First-principles data

## Nb$_{5}$Pd in P4/mmm, no. 123
PET-OMAD-S (machine-learned potential) results
remark: without LO-TO splitting
highest zone-center phonon: 214 cm-1

## In3GaO6 in R-3, Ce on In's site, in the growth that favours it most
r2SCAN with HSE06 band edges results
remark: further charges may be stable
formation energy with Fermi level at valence band top (charge +1): -2.10 eV
formation energy with Fermi level at valence band top (charge 0): -0.02 eV

## Cl$_{9}$Cs$_{3}$Ru$_{2}$ in P6$_{3}$/mmc, no. 194
r2SCAN+rVV10 shifted to the HSE06 gap results
calculated onset above band gap: 0.06 eV
onset of direct absorption at 10 per μm: 1.99 eV
direct absorption at 589 nm: 0.61 per μm
efficiency of an ideal solar cell 0.5 μm thick by direct absorption: 12.0 %

## S$_{2}$Sc in C2/m, no. 12
r²SCAN results
density: 2.83 g/cm³
energy above competing phases: 74 meV/atom
cohesive energy: 5.05 eV/atom

## Ag$_{2}$BiCa$_{2}$Sb in Pm, no. 6, 121Sb nuclear gamma resonance (NGR) spectrum
r2SCAN+rVV10 results
mean isomer shift against InSb: 1.12 mm/s

## GeTe in R$\bar{3}$m, no. 166
r2SCAN+rVV10 results
states at the Fermi level per eV per atom of its element (Ge 4s): 0.011
states at the Fermi level per eV per atom of its element (Ge 4p): 0.024
states at the Fermi level per eV per atom of its element (Te 5s): 0.003
states at the Fermi level per eV per atom of its element (Te 5p): 0.025

## AuBr$_{4}$K$_{5}$ in C2/m, no. 12
r2SCAN+rVV10 results
electrons per atom (filled shells, K 3p): 6.0
band centre from the valence band top (filled shells, K 3p): -12.43 eV
electrons per atom (filled shells, Au 5d): 9.9
band centre from the valence band top (filled shells, Au 5d): -1.04 eV
electrons per atom (filled shells, Br 4p): 5.8
band centre from the valence band top (filled shells, Br 4p): -1.53 eV

## AlPSi$_{2}$ in R3m, no. 160
DD-r2SCANH results
excess of the least direct gap over the band gap by DD-r2SCANH: 0.83 eV

## Al$_{2}$O$_{5}$Sn$_{2}$ in P2/c, no. 13
r²SCAN results
volume: 13.7 Å³/atom

## Ba$_{2}$CaPd in Pnna, no. 52
r²SCAN results
mean Bader basin volume (Ba): 43.9 Å³
mean Bader basin volume (Ca): 42.1 Å³
mean Bader basin volume (Pd): 53.0 Å³

## PtIn2 in Fm-3m, +1.5% shear strain between [110] and [001]
N12 results
lowest optical phonon at the zone centre (negative if imaginary): 132.5 cm⁻¹

## Ga$_{6}$Pd$_{4}$Y in P$\bar{6}$m2, no. 187
r²SCAN results
width of hyperbolic range: 0.00 eV
mean interband ε2 from 800 to 2500 nm: 54